Computed values

PbOs2O6 (space group Cmmm); r2SCAN meta-GGA; unit cell volume: 242.6 Å³; number of atoms in the cell: 18